compound; symmetry; method; result
CdS2Zn; P-4m2, no. 115; DFT (PBE); "conventional cell volume 91.92 Å³; number of formula units Z 1; volume per atom 22.98 Å³"
PdPtTlZr; F-43m, no. 216; SevenNet-0 (machine-learned potential); "cell volume 302.0 Å³; number of atoms in the cell 16; volume per atom 18.88 Å³"
MgAg2SiSe4; I-42m; vdW-DF-cx; conventional cell volume (Z = 2) 408.5 Å³
BiSbSe6Si2; R3, no. 146; optB88-vdW; "unit cell volume (hexagonal axes) 822.6 Å³; number of formula units Z 3"
Ba2H4LiLuO2; P4/mmm, no. 123; DFT (r2SCAN); "conventional cell volume 148.2 Å³; number of formula units Z 1; volume per atom 14.82 Å³"
LaCd2; P6/mmm; DFT (r2SCAN); "volume of the conventional unit cell 80.25 Å³; number of atoms in the cell 3"
Sn2CGe; P-4m2; rev-vdW-DF2; "volume of the conventional unit cell 92.06 Å³; number of atoms in the cell 4"
Au2Ni9O13; Cm, no. 8; DFT (r2SCAN); volume of the unit cell (144 atoms) 1513 Å³